{"formula": "Nb2Ni4O9", "sg": "No. 60", "case": "(1 1 0) facet, slab: large", "xc": "DFT (r2SCAN)", "fluorine adsorption energy calculated with the r²SCAN functional [eV]": -0.194}